crystal; space group; functional; atomic volume [Å3/atom]
CaHfO₃ (calcium hafnate); R3̄; r2SCAN; 13.5
Zr₃Hf₃GeSi₂; P6̄2m; PBEsol; 19.1